formula & symmetry & method & result \\
\hline
SrNiSO6 & P312 & DFT-r2SCAN & volume of the unit cell 103.2 Å³; number of formula units Z 1; volume per atom 11.47 Å³ \\
lead tin fluoride PbSnF8 & Cmmm & optB86b-vdW & cell volume 284.4 Å³; number of formula units Z 2 \\
Pd7Ni5 intermetallic & C2/m & DFT-PBEsol & cell volume (24 atoms) 311.6 Å³; volume per atom 12.98 Å³ \\
rhombohedral titanium trifluoride & - & revTPSS & conventional cell volume (hexagonal axes, Z = 6) 363.8 Å³ \\
HgZnSe2 & I-42d & DFT-PBEsol & volume of the unit cell 405.3 Å³; number of formula units Z 4 \\
cobalt iodide CoI3 & R-3 & r2SCAN+rVV10 & unit cell volume (hexagonal axes, 24 atoms) 743.7 Å³ \\
hafnium tantalum niobium carbide Hf2TaNbC4 & I4/mmm & DFT-PBEsol & unit-cell volume 184.6 Å³; number of formula units Z 2 \\
FeB-type titanium monoboride & - & DFT (LDA) & unit cell volume 81.24 Å³; number of formula units Z 4 \\